DFT results

Crystal	Space group	Functional	Result
VWCr	Cmcm, no. 63	r2SCAN meta-GGA	interband contribution to ε2 at 3 eV 22; interband contribution to ε2 at 5 eV 18
SrGa	Cmcm, no. 63	r2SCAN meta-GGA	interband contribution to ε2 at 0.5 eV 24; interband contribution to ε2 at 0.75 eV 17; interband contribution to ε2 at 1 eV 14; interband contribution to ε2 at 1.25 eV 18; interband contribution to ε2 at 1.5 eV 18; interband contribution to ε2 at 2 eV 11
BaRuIrGe2	I-4m2, no. 119	r2SCAN meta-GGA	interband contribution to ε2 at 0.5 eV 12; interband contribution to ε2 at 0.75 eV 8.2; interband contribution to ε2 at 1 eV 11; interband contribution to ε2 at 1.25 eV 17; interband contribution to ε2 at 1.5 eV 21; interband contribution to ε2 at 2 eV 13
La2Pt4CuSi3	P-4m2, no. 115	r2SCAN meta-GGA	interband contribution to ε2 at 3 eV 12; interband contribution to ε2 at 5 eV 8.8
ordered ScSb0.5P0.5	P6_3/mmc, no. 194	r2SCAN meta-GGA	interband contribution to ε2 at 0.5 eV 15; interband contribution to ε2 at 0.75 eV 15; interband contribution to ε2 at 1 eV 13; interband contribution to ε2 at 1.25 eV 9.8; interband contribution to ε2 at 1.5 eV 9.3; interband contribution to ε2 at 2 eV 12
Cu6ZnAl5	Immm	r2SCAN meta-GGA	interband contribution to ε2 at 0.5 eV 18; interband contribution to ε2 at 0.75 eV 31; interband contribution to ε2 at 1 eV 30; interband contribution to ε2 at 1.25 eV 38; interband contribution to ε2 at 1.5 eV 45; interband contribution to ε2 at 2 eV 38
Y5NbN6	C2/m, no. 12	r2SCAN meta-GGA	interband contribution to ε2 at 0.5 eV 21; interband contribution to ε2 at 0.75 eV 6.0; interband contribution to ε2 at 1 eV 3.6; interband contribution to ε2 at 1.25 eV 2.5; interband contribution to ε2 at 1.5 eV 2.2; interband contribution to ε2 at 2 eV 2.3
YCo3Al2	P6/mmm, no. 191	r2SCAN meta-GGA	interband contribution to ε2 at 3 eV 8.7; interband contribution to ε2 at 5 eV 7.0
Pd2Cu3Ag	P4/mmm	r2SCAN meta-GGA	interband contribution to ε2 at 0.5 eV 17; interband contribution to ε2 at 0.75 eV 40; interband contribution to ε2 at 1 eV 46; interband contribution to ε2 at 1.25 eV 32; interband contribution to ε2 at 1.5 eV 22; interband contribution to ε2 at 2 eV 15
MnFeNi6	P4/mmm	r2SCAN meta-GGA	interband contribution to ε2 at 3 eV 16; interband contribution to ε2 at 5 eV 5.1
Zn3Ga2Al	P6_3/mmc, no. 194	r2SCAN meta-GGA	interband contribution to ε2 at 3 eV 5.2; interband contribution to ε2 at 5 eV 1.2
TiNbGe	P4/nmm	r2SCAN meta-GGA	interband contribution to ε2 at 3 eV 19; interband contribution to ε2 at 5 eV 7.9
Ca2Pd3Ga2	C2/m	r2SCAN meta-GGA	interband contribution to ε2 at 0.5 eV 59; interband contribution to ε2 at 0.75 eV 48; interband contribution to ε2 at 1 eV 31; interband contribution to ε2 at 1.25 eV 23; interband contribution to ε2 at 1.5 eV 16; interband contribution to ε2 at 2 eV 9.9
BaAgAuSb2	P4/nmm	r2SCAN+rVV10	interband contribution to ε2 at 0.5 eV 32; interband contribution to ε2 at 0.75 eV 16; interband contribution to ε2 at 1 eV 13; interband contribution to ε2 at 1.25 eV 7.7; interband contribution to ε2 at 1.5 eV 5.5; interband contribution to ε2 at 2 eV 13
CuAgAu4	Cmmm, no. 65	r2SCAN meta-GGA	interband contribution to ε2 at 3 eV 6.3; interband contribution to ε2 at 5 eV 4.6
AcZrAsO2	Cmcm, no. 63	r2SCAN meta-GGA	interband contribution to ε2 at 3 eV 3.2; interband contribution to ε2 at 5 eV 6.6
dihafnium sulfide	P6_3/mmc, no. 194	r2SCAN meta-GGA	interband contribution to ε2 at 3 eV 11; interband contribution to ε2 at 5 eV 9.6
Ca4YPd5	P4/mmm	r2SCAN meta-GGA	interband contribution to ε2 at 0.5 eV 28; interband contribution to ε2 at 0.75 eV 49; interband contribution to ε2 at 1 eV 48; interband contribution to ε2 at 1.25 eV 31; interband contribution to ε2 at 1.5 eV 18; interband contribution to ε2 at 2 eV 7.5
ZrNiSb	Pnma, no. 62	r2SCAN meta-GGA	interband contribution to ε2 at 3 eV 13; interband contribution to ε2 at 5 eV 10
RuPdZnSn	Pmmm, no. 47	r2SCAN meta-GGA	interband contribution to ε2 at 0.5 eV 20; interband contribution to ε2 at 0.75 eV 21; interband contribution to ε2 at 1 eV 22; interband contribution to ε2 at 1.25 eV 26; interband contribution to ε2 at 1.5 eV 19; interband contribution to ε2 at 2 eV 13
Au3SnBi3	R-3	r2SCAN+rVV10	interband contribution to ε2 at 0.5 eV 122; interband contribution to ε2 at 0.75 eV 75; interband contribution to ε2 at 1 eV 51; interband contribution to ε2 at 1.25 eV 42; interband contribution to ε2 at 1.5 eV 40; interband contribution to ε2 at 2 eV 28
Sc2Au8Zn	Immm, no. 71	r2SCAN meta-GGA	interband contribution to ε2 at 3 eV 11; interband contribution to ε2 at 5 eV 6.4
GaAlSn	F-43m, no. 216	r2SCAN meta-GGA	interband contribution to ε2 at 3 eV 7.7; interband contribution to ε2 at 5 eV 3.5
Y5MgAu6	Immm, no. 71	r2SCAN meta-GGA	interband contribution to ε2 at 0.5 eV 109; interband contribution to ε2 at 0.75 eV 42; interband contribution to ε2 at 1 eV 22; interband contribution to ε2 at 1.25 eV 12; interband contribution to ε2 at 1.5 eV 8.3; interband contribution to ε2 at 2 eV 6.4